Simulation summary

Formula & Space group & System & Theory & Result \\
\hline
Y3NS2 & Immm & - & r²SCAN & N_4d(E$_F$) of Y in states/(eV·Y atom) 0.55; N_2p(E$_F$) of N in states/(eV·N atom) 0.069; N_3p(E$_F$) of S in states/(eV·S atom) 0.070 \\
triclinic Al$_4$At$_4$SeTe$_3$ & P1 & under 2 GPa & DD-PBE0 & calculated lowest direct bandgap 1.904 eV \\